Computed values

At the CHGNet 0.3.0 (machine-learned potential) level, Ga2BAs3 in P3m1 shows a unit-cell volume of 119.5 Å³ and a number of atoms in the cell of 6.